First-principles data

formula, symmetry, system, method, remark, result, experiment
Pb4ZrTi3O12, I4mm, "O vacancy, site 4b at 0 0.5 0.07", DD-RSH-CAM, -, (+2/+1) level relative to the valence band maximum 2.82 eV; (+1/0) level relative to the valence band maximum 3.46 eV, -
RbCuMgS2, Cmme, -, r2SCAN+rVV10 shifted to the HSE06 gap, -, na(589 nm) 2.12; RI at 589 nm (along b) 2.09; c-axis refractive index at 589 nm 2.14, -
Sb_As at the In₀.₂₅Ga₀.₇₅As/GaAs(001) interface, -, 1.56 × 10¹⁴ atoms per square centimeter, DFT-HSE06, -, "ΔE (substituting for As in bulk GaAs, relative to the main interface site) 0.00 eV; total energy with the impurity replacing As in the fourth atomic layer of GaAs minus that with it at the main interface site 0.00 eV; relative energy (As site in the 2nd atomic layer of GaAs vs. main interface site) 0.00 eV; ΔE (substituting for As in bulk In₀.₂₅Ga₀.₇₅As, relative to the main interface site) 0.03 eV", -
ordered Mg₂Si₀.₅Ge₀.₅O₄, No. 156, -, r2SCAN+D3(BJ)-ATM, -, average volume per atom 11 Å^3/atom, -
YCuSnSe₂S, No. 63, valence-band holes, r2SCAN with spin–orbit coupling, -, maximum PF/τ at 300 K with a Seebeck coefficient of at least 100 μV/K in magnitude 12 ×10¹⁰ W/(m K² s), -
Fe₂Pd₅Au₂, No. 12, -, r2SCAN with spin–orbit coupling, -, magnetization due to electron spin 0.70 T, -
double perovskite Sr₂MnMoO₆, No. 14, -, r2SCAN+U, -, energy above hull (E_hull) 0.0 meV atom⁻¹; density 5.46 g cm⁻³, "Sr2MnMoO6 ((NH4)3FeF6 type, Fm-3m): density = 5.516 g/cm³ (X-ray density)"
Nd4Cu3Sb8, P-42m, (112) surface, DFT-r2SCAN, -, surface energy σ 0.8 J m⁻², -
tetragonal scheelite BiVO4, I41/a, Cl on O's site, r2SCAN with HSE06 band edges, further charges may be stable, "zero-phonon line for hole capture in charge state 0 2.23 eV; reorganization energy for hole capture by the q = 0 defect 0.80 eV; mean energy of the phonons coupled to hole capture by a centre of charge 0 71 meV; lower bound on the HR factor for hole capture at charge 0 11.2; ΔEb (classical, nonradiative hole capture, q = 0) 0.65 eV; PL band maximum ħω_max for radiative capture of a VBM hole in charge state 0 1.44 eV", -
TlAgO₂, No. 166, -, DFT-r2SCAN, -, onset of interband transitions 2.00 eV; solar absorptance αs (opaque) 81 %; VLT (10 nm film) 75 %; spectral width of the hyperbolic regime 0.00 eV; ⟨ε2^inter⟩ (800–2500 nm) 0.40, -
Fr₂CdBr₂Cl₂, No. 139, -, r2SCAN+rVV10, -, mean Fr Bader volume 42.6 Å3; mean Cd Bader volume 16.2 Å3; mean Br Bader volume 42.4 Å3; mean Cl Bader volume 29.1 Å3, -
Y₄Sb₂AsS, No. 10, -, r2SCAN+rVV10, -, density of states at the Fermi level 0.23 per eV per atom, -
2H-gallium monosulfide, -, "uniaxially strained by +1.5% along [112̄0], zero transverse strain", rev-vdW-DF2, -, harmonic mean of the directional hole effective masses 0.374 m_0; E(ε) − E(0) 1.408 meV atom⁻¹; uniaxial stress (tension positive) 1.603 GPa, -
Sc₂OsSn, No. 123, -, DFT-r2SCAN, -, net magnetic moment μ 0.0 μ_B/atom, -
YCu₃O₄, No. 223, "(1 0 0)-oriented surface, top layer a half-occupied layer of YCu₂, then CuO₄", DFT-r2SCAN, -, surface energy σ 1.3 J m⁻², -
Mg₂Ge(110) (Fm3̄m)/Sr₃BiN(110) (Pm3̄m) interface, -, -, r2SCAN+rVV10, -, work of separation 0.60 J m⁻²; shortest interfacial contact distance 2.79 Å; interface dipole 2.11 eV, -
C13H9BF2N2S, Cc, -, r2SCAN+rVV10, -, energy above hull (E_hull) 220 meV atom⁻¹; E_coh per atom 5.35 eV per atom; density 1.59 g cm⁻³, -
WInO₄, No. 65, +2% isotropic strain within the (001) plane, DFT-HSE06, -, E(ε) − E(0) 10.09 meV atom⁻¹; half-trace of the in-plane stress tensor (compression negative) 6.735 GPa, -
PdIn8Sn2, C2/m, -, DFT-r2SCAN, -, density of states at the Fermi level 0.39 per eV per atom, -
ScMn₃Pt₄, No. 51, -, DFT-r2SCAN, -, N_3d(EF) of Sc in states/(eV·Sc atom) 0.50; N_3d(EF) of Mn in states/(eV·Mn atom) 0.23; N_5d(EF) of Pt in states/(eV·Pt atom) 0.17, -
Sc₂NiCuGa₄, No. 38, "(1 0 2)-oriented surface, top layer Sc, then Ga", DFT-r2SCAN, -, work function φ 3.9 eV, -
La₂Ni₁₅Rh₂, No. 166, -, DFT-r2SCAN, -, average volume per atom 13 Å^3/atom, -
Fe₃NiP₈, No. 10, -, DFT-r2SCAN, -, density of states at the Fermi level 0.13 per eV per atom, -
C6H2ClN3O6, P21/c, -, r2SCAN+rVV10, -, principal component of the electric field gradient at the chlorine site 38.8 ×10²¹ V/m²; asymmetry parameter of the electric field gradient at Cl 0.21; Cl quadrupolar coupling magnitude 76.6 MHz; highest ν_NQR(Cl) 38.6 MHz, -
Ag3(SO4)F, P-43m, holes, r2SCAN with spin–orbit coupling, "The undoped crystal's own electrons and holes change the coefficient by 10 μV/K or more up to 10¹⁸ per cm³ at 900 K, and the second set's often at heavier doping and lower temperature too. Those values hang on the gap, and on giving electrons and holes the same relaxation time. r2SCAN usually makes a gap too narrow. HSE06 gives these bands a gap of 2.55 eV", Seebeck coefficient at 600 K and a carrier concentration of 1e+18 cm⁻³ 774 μV K⁻¹; Seebeck coefficient at 600 K and a carrier concentration of 1e+19 cm⁻³ 576 μV K⁻¹; Seebeck coefficient at 600 K and a carrier concentration of 1e+20 cm⁻³ 380 μV K⁻¹; Seebeck coefficient at 600 K and a carrier concentration of 1e+21 cm⁻³ 206 μV K⁻¹, -
ordered CuAlTe₁.₅S₀.₅, No. 5, -, r2SCAN+rVV10, -, n-type DOS effective mass 0.25 m_0; electron effective density of states (Nc) at 300 K 3.1e+18 cm⁻³; spacing of the two lowest CBs 0.65 eV; hole effective mass mh* 0.49 m_0; effective hole mass for density of states calculations 0.68 m_0; VB effective density of states at 300 K 1.4e+19 cm⁻³, -
ScNiAs, No. 216, -, DFT (LDA), -, lowest zone-center optical phonon frequency (negative if imaginary) 224.2 cm-1, -
Y₂RuGa₄Ge₂, No. 139, -, DFT-r2SCAN, -, average volume per atom 19 Å^3/atom, -
CdPbTeO6, P312, -, SevenNet-l3i5 (machine-learned potential), -, average volume per atom 14 Å^3/atom, -
ordered Hg₀.₂₅Zn₀.₇₅Se, No. 31, valence-band holes, HSE06 with spin–orbit coupling, -, Seebeck coefficient at 900 K and a carrier concentration of 1e+18 cm⁻³ 648 μV K⁻¹; Seebeck coefficient at 900 K and a carrier concentration of 1e+19 cm⁻³ 451 μV K⁻¹; Seebeck coefficient at 900 K and a carrier concentration of 1e+20 cm⁻³ 261 μV K⁻¹; Seebeck coefficient at 900 K and a carrier concentration of 1e+21 cm⁻³ 107 μV K⁻¹, -
La7Co2In3, Cmmm, -, DFT-r2SCAN, -, plasma energy ħω_p 2.53 eV; Fermi velocity vF (rms) 3.21 ×10⁵ m/s; electrical resistivity times electron MFP 26.9 ×10⁻¹⁶ Ω m²; minimum plasma frequency 1.57 eV; plasma frequency along the direction where it is highest 2.95 eV; best-axis ρλ 21.2 ×10⁻¹⁶ Ω m², -
C₁₂H₂AgBr₂N₄, No. 2, -, HSE06 with spin–orbit coupling, -, "σ/τ (undoped, 300 K) 9e-05 ×10¹⁸ per Ω m s; σ/τ (undoped, 600 K) 0.037 ×10¹⁸ per Ω m s; σ/τ (undoped, 900 K) 0.26 ×10¹⁸ per Ω m s", -